First-principles data

Ca2Ni3RhGa4 in P-4m2 / r²SCAN / imaginary part of the interband dielectric function at 3 eV: 8.2 / imaginary part of the interband dielectric function at 5 eV: 5.0
CuSe3I in R-3m / r²SCAN+rVV10 / pressure coefficient of the band gap dE_g/dP: -3.7 meV/GPa / calculated derivative of the band gap with respect to ln V: 0.08 eV / calculated change in the smallest direct energy gap per unit volumetric strain: -0.26 eV / modulus of hydrostatic compression: 22.7 GPa
C₂₄H₂₇NO₆ in P1, no. 1 / r²SCAN+rVV10 / V/N: 8.8 Å^3/atom
Zr₂PdGa in Amm2, no. 38 / r²SCAN / perceptual lightness L*: 77 / colour parameter a*: 0.00 / CIE 1976 b* coordinate: 6 / chroma in the CIE L*a*b* colour space: 6